First-principles data

compound  symmetry  method  result
CaAl2Sb2  R-3m  r2SCAN meta-GGA  unit-cell volume (hexagonal axes) 428.6 Å³; number of atoms in the cell 15; volume per atom 28.57 Å³
AlTeS  P21/c  PET-OMAD-S (machine-learned potential)  unit-cell volume 271.3 Å³; number of atoms in the cell 12
Cd9Li  Pmmm  r2SCAN meta-GGA  unit-cell volume (Z = 1) 210.3 Å³; volume per atom 21.03 Å³
SrNiO3  Pm-3m  PET-OMat-S (machine-learned potential)  unit-cell volume (Z = 1) 59.37 Å³